DFT results

r²SCAN + spin-orbit coupling predicts that NiSSb (space group Pmn21) has a magnetocrystalline anisotropy constant of 0.59 MJ/m³, an E_MCA of 0.20 meV per magnetic atom and a magnetic polarization J (spin only) of 0.11 T.
r²SCAN + spin-orbit coupling predicts that CoNiP (space group F-43m) has a magnetocrystalline anisotropy constant of -0.48 MJ/m³ and an E_MCA of -0.10 meV per magnetic atom.
r²SCAN + spin-orbit coupling gives Ge2LaMn (space group Cmcm) a magnetocrystalline anisotropy constant of 0.69 MJ/m³ and an E_MCA of 0.37 meV per magnetic atom.
r²SCAN + spin-orbit coupling gives Fe2V (space group I4/mmm) a magnetocrystalline anisotropy constant of -1.09 MJ/m³, an E_MCA of -0.083 meV per magnetic atom and a magnetic polarization J (spin only) of 1.09 T.
r²SCAN + spin-orbit coupling gives Fe2Pd6Ga (space group Fmmm) a magnetocrystalline anisotropy constant of 0.11 MJ/m³, an E_MCA of 0.043 meV per magnetic atom, a μ₀H_a of 0.38 T, a magnetic hardness parameter κ of 0.52, a theoretical limit of the magnetic energy product (BH)_max of 99 kJ/m³ and a magnetic polarization J (spin only) of 0.71 T.
r²SCAN + spin-orbit coupling predicts that CSbV2 (space group R-3m) has a magnetocrystalline anisotropy constant of 0.62 MJ/m³ and an E_MCA of 0.11 meV per magnetic atom.
r²SCAN + spin-orbit coupling predicts that FeTeCl7 (space group P1) has a magnetocrystalline anisotropy constant of 0.057 MJ/m³ and an E_MCA of 0.090 meV per magnetic atom.
r²SCAN + spin-orbit coupling predicts that MnTiSb2O8 (space group Cmmm) has a magnetocrystalline anisotropy constant of 0.039 MJ/m³ and an E_MCA of 0.033 meV per magnetic atom.
r²SCAN + spin-orbit coupling predicts that Co2PtSc3 (space group P4/mmm) has a magnetocrystalline anisotropy constant of -0.20 MJ/m³, an E_MCA of -0.060 meV per magnetic atom and a magnetic polarization J (spin only) of 0.10 T.
r²SCAN + spin-orbit coupling gives CoPt3Si4Y2 (space group P-4m2) a magnetocrystalline anisotropy constant of 0.76 MJ/m³ and an E_MCA of 0.79 meV per magnetic atom.
r²SCAN + spin-orbit coupling gives Al9Mn3Si (space group P63/mmc) a magnetocrystalline anisotropy constant of -0.19 MJ/m³, an E_MCA of -0.075 meV per magnetic atom and a magnetic polarization J (spin only) of 0.33 T.
r²SCAN + spin-orbit coupling predicts that Al3FeSc3Sn2 (space group P-62m) has a magnetocrystalline anisotropy constant of 0.043 MJ/m³ and an E_MCA of 0.046 meV per magnetic atom.